Q: What does r²SCAN give for MnPt3Ga2 [P-3m1] (remark: not the ground state)?
A: The magnetic moment is 4.25 μB/formula unit.

Task: estimate the GGA-PBEsol result for MnRuCo₂Sn₂ [P-3m1, No. 164] (remark: another spin order may be lower).
Answer: magnetic moment 5.24 μB/formula unit

Task: estimate the rev-vdW-DF2 result for ScGaTe3 [Cmc21].
Answer: magnetic moment 0.00 μB/formula unit

Q: What does r2SCANh give for TiRhZnAl [F-43m, No. 216]?
A: The magnetic moment is 0.00 μB/formula unit.

Task: estimate the HSE result for TaO₂F [P-4m2, No. 115].
Answer: magnetic moment 0.00 μB/formula unit

Task: estimate the r²SCAN result for Na6O(SO3)(SO4) [R3m].
Answer: magnetic moment 0.00 μB/formula unit

Q: What does HSE give for PtCoNi [P3m1, No. 156] (remark: another spin order may be lower)?
A: The magnetic moment is 3.10 μB/formula unit.

Task: estimate the GGA-PBE result for Hf₃GeO₈ [P1, No. 1].
Answer: magnetic moment 0.00 μB/formula unit

Q: What does r²SCAN give for Cu₂InGaSe₄ [Pmn2₁, No. 31]?
A: The magnetic moment is 0.00 μB/formula unit.

Q: What does r²SCAN give for Ti4Ni2O [Fd-3m]?
A: The magnetic moment is 3.10 μB/formula unit.

Q: What does r²SCAN give for ThMn2SiAs4 [I-42m]?
A: The magnetic moment is 0.00 μB/formula unit.

Task: estimate the r²SCAN result for Sn₃VO₅ [Pmmn, No. 59].
Answer: magnetic moment 0.00 μB/formula unit

Q: What does GGA-PBEsol give for TaRh [P4/mmm, No. 123]?
A: The magnetic moment is 0.00 μB/formula unit.

Q: What does r²SCAN give for ilmenite-type LiAsO₃ [R-3, No. 148]?
A: The magnetic moment is 0.00 μB/formula unit.

Q: What does r2SCAN+rVV10 give for NaLiSiB₃ [P-3m1, No. 164]?
A: The magnetic moment is 0.00 μB/formula unit.

Q: What does rev-vdW-DF2 give for Mn2CP2O2 [C2/m]?
A: The magnetic moment is 0.00 μB/formula unit.

Task: estimate the r2SCAN+rVV10 result for CaSeO4 [I41/a].
Answer: magnetic moment 0.00 μB/formula unit

Task: estimate the HISS result for MgVI₄ [P2/m, No. 10] (remark: another spin order may be lower).
Answer: magnetic moment 3.0 μB/formula unit

Task: estimate the GGA-PBEsol result for Nb₃Fe₈Zn [P3m1, No. 156].
Answer: magnetic moment 0.43 μB/formula unit

Task: estimate the r²SCAN result for Y₅Si₄ [P4₁2₁2, No. 92].
Answer: magnetic moment 1.02 μB/formula unit

Task: estimate the r²SCAN result for Fe₂IrAu₅ [P4/mmm, No. 123].
Answer: magnetic moment 0.00 μB/formula unit

Task: estimate the r2SCAN+rVV10 result for CsAmI6 [R-3m].
Answer: magnetic moment 0.00 μB/formula unit

Task: estimate the r2SCAN+rVV10 result for CuAu-ordered InAlAs2 [P-4m2].
Answer: magnetic moment 0.00 μB/formula unit

Task: estimate the r2SCAN+rVV10 result for SnBiSbTe [R3m, No. 160].
Answer: magnetic moment 0.00 μB/formula unit